monoclinic Ba6PdSe5 (C2/m, No. 12)
functional: r2SCAN+rVV10
elastic constant (C11): 67.1 GPa
elastic constant (C12): 21.1 GPa
elastic constant (C13): 28.7 GPa
elastic constant (C22): 67.1 GPa
elastic constant (C23): 28.7 GPa
elastic constant (C33): 59.4 GPa